Cd1 Co1 Rh1 Sc1 (Imm2) by hybrid DFT (HSE06) (remark: another spin order may be lower) → total magnetic moment per formula unit 1.39 μB